Computed values

According to DFT-HSE06, NaCu4O(PO4)2Cl (P2_1/c) has a sizes of the largest moments within atomic spheres (Cu) of 0.78 μB and a sizes of the largest moments within atomic spheres (O) of 0.17 μB.
According to DFT-r2SCAN, Sc4CNS2 (P-3m1) has a reflectance (450 nm) of 35 %, a reflectance (550 nm) of 34 %, a reflectance (633 nm) of 33 % and a reflectance (650 nm) of 33 %.
At the DFT-HSE06 level, C2H2CuN3 (P-1) shows a calculated layer band gap of 3.92 eV.
According to DFT-r2SCAN, Cs2Sr(N3)4 (Cmcm) has a formation energy of -0.21 eV per atom.